DFT results

formula  symmetry  functional  remark  total energy with respect to the F4̄3m-ordered phase [meV atom⁻¹]
BaHfNbO₆Pb  P4/nmm, tetragonal  vdW-DF-cx  doubtful: it includes the strain energy of another functional's geometry  3.997